At the r²SCAN+U level, Cs3Cd2MnF9 (P-3m1, trigonal) shows an energy above hull of 0.0 meV/atom and a density of 5.43 g/cm³.